Task: estimate the HSE06+SOC result for conduction electrons in perovskite mercury titanate (#167).
Answer: Seebeck coefficient at 300 K (doping 1e+18 per cm³) -394 μV/K, Seebeck coefficient at 300 K (doping 1e+19 per cm³) -205 μV/K and Seebeck coefficient at 300 K (doping 1e+20 per cm³) -66 μV/K

Task: estimate the r2SCAN+SOC result for holes in Ca3Ge2As4 (P21/c) (remark: The undoped crystal's own electrons and holes change the coefficient by 10 μV/K or more up to 10¹⁸ per cm³ at 900 K, and the second set's often at heavier doping and lower temperature too. Those values hang on the gap, and on giving electrons and holes the same relaxation time. r2SCAN usually makes a gap too narrow. In the DFT code and without spin-orbit coupling, HSE06 gives these bands a gap of 1.22 eV).
Answer: Seebeck coefficient at 300 K (doping 1e+18 per cm³) 426 μV/K, Seebeck coefficient at 300 K (doping 1e+19 per cm³) 233 μV/K, Seebeck coefficient at 300 K (doping 1e+20 per cm³) 77 μV/K and Seebeck coefficient at 300 K (doping 1e+21 per cm³) 39 μV/K

Q: What does HSE06+SOC give for conduction electrons in SnMg₂GeP₄ (#82)?
A: The Seebeck coefficient at 300 K (doping 1e+18 per cm³) is -507 μV/K, the Seebeck coefficient at 300 K (doping 1e+19 per cm³) is -317 μV/K, the Seebeck coefficient at 300 K (doping 1e+20 per cm³) is -154 μV/K and the Seebeck coefficient at 300 K (doping 1e+21 per cm³) is -57 μV/K.

Task: estimate the HSE06+SOC result for conduction electrons in MgBiTeO₆ (#163).
Answer: Seebeck coefficient at 300 K (doping 1e+18 per cm³) 6 μV/K, Seebeck coefficient at 300 K (doping 1e+19 per cm³) 5 μV/K, Seebeck coefficient at 300 K (doping 1e+20 per cm³) 2 μV/K and Seebeck coefficient at 300 K (doping 1e+21 per cm³) -26 μV/K

Q: What does HSE06+SOC give for conduction electrons in thallium(I) trithiocarbonate (#15)?
A: The Seebeck coefficient at 300 K (doping 1e+18 per cm³) is -556 μV/K, the Seebeck coefficient at 300 K (doping 1e+19 per cm³) is -360 μV/K, the Seebeck coefficient at 300 K (doping 1e+20 per cm³) is -175 μV/K and the Seebeck coefficient at 300 K (doping 1e+21 per cm³) is -56 μV/K.

Q: What does HSE06+SOC give for conduction electrons in potassium yttrium pyrophosphate (#63)?
A: The Seebeck coefficient at 300 K (doping 1e+18 per cm³) is -408 μV/K, the Seebeck coefficient at 300 K (doping 1e+19 per cm³) is -216 μV/K and the Seebeck coefficient at 300 K (doping 1e+20 per cm³) is -72 μV/K.

Q: What does r2SCAN+SOC give for conduction electrons in SrCuBi intermetallic (#194) (remark: The undoped crystal's own electrons and holes change the coefficient by 10 μV/K or more up to 10²⁰ per cm³ at 300 K, up to 10²¹ at 600 K and up to 10²¹ at 900 K, and the second set's often at heavier doping and lower temperature too. Those values hang on the overlap, and on giving electrons and holes the same relaxation time. r2SCAN can close a real gap)?
A: The Seebeck coefficient at 300 K (doping 1e+18 per cm³) is -30 μV/K, the Seebeck coefficient at 300 K (doping 1e+19 per cm³) is -41 μV/K, the Seebeck coefficient at 300 K (doping 1e+20 per cm³) is -92 μV/K and the Seebeck coefficient at 300 K (doping 1e+21 per cm³) is -80 μV/K.

Q: What does r2SCAN+SOC give for holes in Sb2TeS2 (R3m) (remark: The undoped crystal's own electrons and holes change the coefficient by 10 μV/K or more up to 10¹⁸ per cm³ at 600 K and up to 10¹⁹ at 900 K, and the second set's often at heavier doping and lower temperature too. Those values hang on the gap, and on giving electrons and holes the same relaxation time. r2SCAN usually makes a gap too narrow. HSE06 gives these bands a gap of 0.70 eV)?
A: The Seebeck coefficient at 300 K (doping 1e+18 per cm³) is 501 μV/K, the Seebeck coefficient at 300 K (doping 1e+19 per cm³) is 311 μV/K, the Seebeck coefficient at 300 K (doping 1e+20 per cm³) is 170 μV/K and the Seebeck coefficient at 300 K (doping 1e+21 per cm³) is 64 μV/K.